ZnSnF6 (R-3) was studied in DFT-PBEsol, where its cell volume (hexagonal axes, Z = 3) equals 329.1 Å³ and its volume per atom equals 13.71 Å³. BiTeBr (Pnma) was studied in CHGNet 0.3.0+D3(BJ) (machine-learned potential), where its cell volume V equals 383.6 Å³ and its number of formula units Z equals 4. Within DFT-HSE06, SrGeF6 (Fm-3m) is found to have a cell volume (Z = 4) of 599.4 Å³. Within PET-OMat-S (machine-learned potential), Ir2AuCu21 (P2/m) is found to have a volume of the unit cell (Z = 1) of 297.5 Å³. Sn5Ge7 (Cm) was studied in MACE-MPA-0 (machine-learned potential), where its unit-cell volume (24 atoms) equals 677.8 Å³. BN (P42/mnm) was studied in DFT-r2SCAN, where its volume of the conventional unit cell (Z = 4) equals 49.35 Å³. AgCuNiIn (F-43m) was studied in DFT-PBE, where its unit cell volume (Z = 4) equals 247.3 Å³. TiMnH (P4/nmm) was studied in DFT-r2SCAN, where its unit-cell volume equals 64.44 Å³ and its number of atoms in the cell equals 6. Within DFT-r2SCAN, BaPt(BO3)2 (R-3) is found to have a volume of the unit cell (hexagonal axes) of 375.6 Å³ and a number of atoms in the cell of 30. HfVI6 (P-31m) was studied in PET-OMat-S+D3(BJ) (machine-learned potential) (remark: not the ground state), where its volume of the conventional unit cell equals 285.3 Å³ and its number of formula units Z equals 1. FrAu3S2 (C2/m) was studied in DFT-PBEsol, where its unit cell volume equals 352.0 Å³ and its number of atoms in the cell equals 12. Within DFT-r2SCAN, ZrIn3 (I4/mmm) is found to have a unit cell volume of 356.5 Å³ and a number of formula units Z of 4. Li8SnO6 (R-3) was studied in DFT-PBE, where its cell volume (hexagonal axes, Z = 3) equals 405.6 Å³ and its volume per atom equals 9.014 Å³. Cd5S2SeTe2 (I-4m2) was studied in DFT-PBE, where its conventional cell volume equals 614.5 Å³ and its number of formula units Z equals 2. TiSiC2 (P63mc) was studied in SevenNet-0 (machine-learned potential), where its unit cell volume (8 atoms) equals 94.10 Å³. Within r²SCAN+rVV10, Ag3MnF7 (P4/mnc) is found to have a cell volume V of 577.7 Å³ and a number of formula units Z of 4.